Simulation summary

[AM05] Cs2Hg3S4 [Ibam]: volume of the unit cell (36 atoms) = 1077 Å³
[DFT (r2SCAN)] Hf2W3Fe [P6_3/mmc]: unit cell volume = 207.2 Å³, number of formula units Z = 2, volume per atom = 17.27 Å³